According to r2SCAN+U shifted to the HSE06 gap, trigonal HgCdNiF6 (space group P-31c, trigonal) has a n(0) of 1.63, an optical permittivity ε_opt of 2.66, a n at 589 nm of 1.65, an optical anisotropy Δn in the long-wavelength limit of 0.050, a Δn(589 nm) of 0.054 and a νd of 39.

At the r2SCAN+U shifted to the HSE06 gap level, cubic Ni(NO3)2 (space group Pa-3, cubic) shows a n(0) of 1.73, an optical permittivity ε_opt of 2.98, a n at 589 nm of 1.76, a νd of 34, an E_onset (direct absorption, α = 1/μm) of 5.56 eV and a calculated absorption onset energy minus bandgap of 0.29 eV.

According to r2SCAN shifted to the HSE06 gap, pyrite-type MgSe2 (space group Pa-3) has a n(0) of 2.50, an optical permittivity ε_opt of 6.25, a n at 589 nm of 2.68, a νd of 9.9, an E_onset (direct absorption, α = 1/μm) of 3.06 eV and a calculated absorption onset energy minus bandgap of 0.42 eV.

According to r2SCAN shifted to the HSE06 gap, CuIrS2 (space group C2/m) has a n(0) of 3.57, an optical permittivity ε_opt of 12.7, a n at 589 nm of 4.30, an optical anisotropy Δn in the long-wavelength limit of 0.358, a Δn(589 nm) of 0.651 and an E_onset (direct absorption, α = 1/μm) of 1.75 eV.